When CaPdBi (F-43m) is calculated with GGA-PBE, the total magnetic moment is 0.00 μB per formula unit.
When intermetallic Fe4GaAl5 (P4/mmm) is calculated with r²SCAN (remark: another spin order may be lower), the net magnetic moment is 2.70 μB per formula unit.